First-principles data

When BaHfSe3 (C2221) is calculated with r2SCAN+rVV10, the states at Fermi level with spin-orbit coupling is 0.017 per eV per atom. When CaPd6Bi4 (P-6m2) is calculated with DFT (r2SCAN), the states at Fermi level with spin-orbit coupling is 0.48 per eV per atom. We ran DFT (r2SCAN) on AlZnNiHf (F4̄3m, no. 216) and found that its states at Fermi level with spin-orbit coupling is 0.34 per eV per atom and its cohesive energy with spin-orbit coupling is 4.35 eV/atom. We ran DFT (r2SCAN) on Sn₂PtY (Cmcm, no. 63) and found that its states at Fermi level with spin-orbit coupling is 0.30 per eV per atom. We ran DFT (r2SCAN) on Sn₄Ag₃CaSr₂ (P4̄m2, no. 115) and found that its states at Fermi level with spin-orbit coupling is 0.47 per eV per atom. When OsNiSrP₂ (I4̄m2, no. 119) is calculated with DFT (r2SCAN), the states at Fermi level with spin-orbit coupling is 0.58 per eV per atom. We ran DFT (r2SCAN) on Pt₃Te₂ (R32, no. 155) and found that its states at Fermi level with spin-orbit coupling is 0.31 per eV per atom. We ran DFT (r2SCAN) on Pd₂Ta₃ (I4/mmm, no. 139) and found that its states at Fermi level with spin-orbit coupling is 0.66 per eV per atom. When Ir₆Ni₅V (Immm, no. 71) is calculated with DFT (r2SCAN), the states at Fermi level with spin-orbit coupling is 0.97 per eV per atom and the cohesive energy with spin-orbit coupling is 5.61 eV/atom. We ran r2SCAN+rVV10 on Bi₂Sc₃Sb (Immm, no. 71) and found that its states at Fermi level with spin-orbit coupling is 0.17 per eV per atom. When EuCu2Sb2 (P4/nmm) is calculated with DFT (r2SCAN), the states at Fermi level with spin-orbit coupling is 0.45 per eV per atom. When Al₃Zn₂Hf (Cmmm, no. 65) is calculated with DFT (r2SCAN), the states at Fermi level with spin-orbit coupling is 0.24 per eV per atom and the cohesive energy with spin-orbit coupling is 3.52 eV/atom. We ran DFT (r2SCAN) on IrRu₃V₂ (P2/m, no. 10) and found that its states at Fermi level with spin-orbit coupling is 0.77 per eV per atom and its cohesive energy with spin-orbit coupling is 5.92 eV/atom. We ran r2SCAN+rVV10 on Pu₂MnRbSe₄ (Cmcm, no. 63) and found that its states at Fermi level with spin-orbit coupling is 0.89 per eV per atom. When Ir₅NiNb₂ (Amm2, no. 38) is calculated with DFT (r2SCAN), the states at Fermi level with spin-orbit coupling is 0.52 per eV per atom and the cohesive energy with spin-orbit coupling is 6.75 eV/atom. When PtCoMgSc (F4̄3m, no. 216) is calculated with DFT (r2SCAN), the states at Fermi level with spin-orbit coupling is 0.38 per eV per atom and the cohesive energy with spin-orbit coupling is 4.51 eV/atom.